| formula | space group | case | method | remark | result |
|---|---|---|---|---|---|
| L21 GeMnRu2 | - | (100) face, outermost layer 2 Ru, subsurface MnGe | DFT-r2SCAN | - | work function Φ 4.15 eV |
| GeMg2Pb3Sn2Te8 | C2/m, no. 12 | - | DFT-HSE06 | - | formation energy -0.45 eV/atom |
| MgPtZr2 | P4mm, no. 99 | - | DFT-r2SCAN | - | ρ × λ (worst axis) 24.5 ×10⁻¹⁶ Ω m² |
| GaGeNi | P4/nmm, no. 129 | - | MACE-MPA-0 (machine-learned potential) | - | bulk modulus B0 96 GPa |
| In2GaAl2As5 | Imm2 | (010) surface, 4.1 Å film | DFT-PBEsol | - | surface formation energy 0.56 J/m2 |
| CuO7S2 | P-1, no. 2 | evaluated at temperature T = 300 K | DFT-r2SCAN | - | third- to second-order force ratio F3/F2 in percent at classical thermal displacements 13 |
| Ag5MgY2 | I4/mmm, no. 139 | Ag_Mg^{0}, 32-atom simulation cell, with respect to the elemental phases | SevenNet-l3i5 (machine-learned potential) | - | E_f 0.47 eV |
| inverse spinel magnesium gallate | Imma, no. 74 | V_Ga, on the 4a site, fractional coordinates 0, 0, 0 | r²SCAN with HSE06 band edges | - | zero-phonon line (ZPL) for electron capture at q = -2 1.53 eV; relaxation energy for electron capture in charge state -2 1.12 eV; avg. phonon energy (e⁻ capture at q = -2) 62 meV; lower limit of the Huang-Rhys parameter for electron capture at q = -2 18.0; classical electron capture barrier for charge state -2 0.04 eV |
| Ag3NaS4Zr | P-43m, no. 215 | - | DFT-PBEsol | - | mh* (harmonic average over directions) 0.714 m₀; arithmetic mean of the Voigt and Reuss shear moduli 14.57 GPa; isotropic Young's modulus in the Voigt–Reuss–Hill (VRH) scheme 38.94 GPa; elastic tensor component C11 72.23 GPa; elastic tensor component C12 23.34 GPa; elastic tensor component C44 10.16 GPa |
| Hf–Si–O glass (20.7 at.% Hf, 12.7 at.% Si and 66.7 at.% O) | - | - | r²SCAN+rVV10 | a learned potential made the glass | harmonic specific heat at 500 K 0.414 kJ/(kg K); harmonic specific heat at 600 K 0.433 kJ/(kg K) |
| PSbSr2Zn | P2_1/m, no. 11 | - | r²SCAN+rVV10 | - | mean Bader atomic volume of strontium 21.1 Å3; mean Bader atomic volume of zinc 20.6 Å3; mean Bader atomic volume of antimony 50.0 Å3; mean Bader atomic volume of phosphorus 35.6 Å3 |
| B4N3Sb | Amm2, no. 38 | with the lattice vectors of B4N3As | DFT-PBEsol | - | calculated energy gap 0.00 eV |
| Br6Fr2InNa | Fm-3m, no. 225 | - | r²SCAN+rVV10 | - | shear modulus μ 12.5 GPa; E 31.3 GPa; Poisson's ratio ν 0.26; density 5.16 g/cm3; B 21.5 GPa; universal anisotropy index (5G_V/GR + KV/KR − 6) 0.13 |
| CsMnTe3U | Cmcm, no. 63 | - | r²SCAN+rVV10 | - | absolute local spin moment on Mn including SOC 4.23 μ_B; absolute local spin moment on U including SOC 2.45 μ_B; total spin mag. moment incl. SO coupling 2.10 μB per formula unit |
| Ba3Ga3Si | Imm2 | - | DFT-r2SCAN | - | average net Bader charge per Ba atom 1.15 e; average net Bader charge per Ga atom -0.83 e; average net Bader charge per Si atom -0.96 e |
| zinc-blende GeSi | - | (Sb_Si–H_i) defect complex, atomically ordered alloy | DFT-HSE06 | Sb_Si–H_i can rearrange into a lower defect | pair binding energy (isolated defects minus complex) for Fermi level at the valence band maximum -0.41 eV |
| y-yttrium disilicate | - | CB electrons | r²SCAN + SOC | - | thermopower at room temperature for a doping level of 1e+18 cm⁻³ -442 μV K⁻¹; thermopower at room temperature for a doping level of 1e+19 cm⁻³ -248 μV K⁻¹; thermopower at room temperature for a doping level of 1e+20 cm⁻³ -90 μV K⁻¹; thermopower at room temperature for a doping level of 1e+21 cm⁻³ -28 μV K⁻¹ |
| scheelite-type SrMoO4 | I41/a | La on Sr's site, in the growth that favours it most | r²SCAN with HSE06 band edges | further charges may be stable | E_form (EF at midgap) -1.39 eV |
| Ga2LaPd2Y | P-3m1, no. 164 | - | DFT-r2SCAN | - | shear modulus μ 18.1 GPa; E 50.5 GPa; Poisson's ratio ν 0.40; density 7.52 g/cm3; B 73.6 GPa; universal anisotropy index (5G_V/GR + KV/KR − 6) 0.97 |
| CO2Sc2Ti | P6_3/mmc, no. 194 | (10-12) face | DFT-r2SCAN | - | work function Φ 3.15 eV |
| Ca2K3O6U | C2/m, no. 12 | - | r²SCAN+U | - | energy above hull (E_hull) 0.0 meV per atom; density 4.56 g/cm3 |
| 3R-CuO2Rh | - | Cu_Rh | DFT-HSE06 | further charges may be stable | (0/−) acceptor level above the valence band 0.34 eV; (0/−) acceptor level below the conduction band 1.91 eV |
| Hg2O4Pb | Pbam, no. 55 | - | DFT-r2SCAN | - | cell volume per atom 14.6 Å3/atom |
| rhombohedral KDyS2(0001)/cubic SiC2N4(100) stack | - | - | r²SCAN+rVV10 with HSE06 band edges | 4f levels left out | valence band offset of KDyS2 with respect to SiC2N4 3.18 eV; conduction band offset of KDyS2 with respect to SiC2N4 0.78 eV |